First-principles data

Task: estimate the r2SCAN result for YNi4Zn (F-43m).
Answer: colour CIELAB (L*) 83, colour CIELAB (a*) 0.00, colour CIELAB (b*) 15 and colour CIELAB (C*) 15

Q: What does r2SCAN give for Ca5AuGa2 (I4/mcm)?
A: The colour CIELAB (L*) is 83, the colour CIELAB (a*) is -3, the colour CIELAB (b*) is -4 and the colour CIELAB (C*) is 4.

Task: estimate the r2SCAN result for SrCu2Sb2 (I4/mmm).
Answer: colour CIELAB (L*) 75, colour CIELAB (a*) -1, colour CIELAB (b*) 2 and colour CIELAB (C*) 2

Task: estimate the r2SCAN result for Hf2Mo2C3 (C2/m).
Answer: colour CIELAB (L*) 76, colour CIELAB (a*) -3, colour CIELAB (b*) 2 and colour CIELAB (C*) 4

Q: What does r2SCAN give for ZnSc4N2S (P-6m2)?
A: The colour CIELAB (L*) is 61, the colour CIELAB (a*) is 2, the colour CIELAB (b*) is -2 and the colour CIELAB (C*) is 3.

Q: What does r2SCAN give for Pa3B2C4 (Immm)?
A: The colour CIELAB (L*) is 72, the colour CIELAB (a*) is 2, the colour CIELAB (b*) is 2 and the colour CIELAB (C*) is 3.

Task: estimate the r2SCAN result for Sc4GaTe2Se (P2/m).
Answer: colour CIELAB (L*) 65, colour CIELAB (a*) 3, colour CIELAB (b*) 1 and colour CIELAB (C*) 4

Q: What does r2SCAN give for La4PtAl12 (Im-3m)?
A: The colour CIELAB (L*) is 82, the colour CIELAB (a*) is 0.00, the colour CIELAB (b*) is 0.00 and the colour CIELAB (C*) is 0.00.

Task: estimate the r2SCAN result for V3Ru4Si (R-3m).
Answer: colour CIELAB (L*) 83, colour CIELAB (a*) 0.00, colour CIELAB (b*) 1 and colour CIELAB (C*) 1

Task: estimate the r2SCAN result for Y6CuAg5 (Immm).
Answer: colour CIELAB (L*) 70, colour CIELAB (a*) 6, colour CIELAB (b*) 8 and colour CIELAB (C*) 10

Task: estimate the r2SCAN result for LaRuRh2Ga4 (R-3m).
Answer: colour CIELAB (L*) 74, colour CIELAB (a*) -2, colour CIELAB (b*) 1 and colour CIELAB (C*) 2

Q: What does r2SCAN give for Fe2CoPdN (P4/mmm)?
A: The colour CIELAB (L*) is 75, the colour CIELAB (a*) is -1, the colour CIELAB (b*) is -2 and the colour CIELAB (C*) is 2.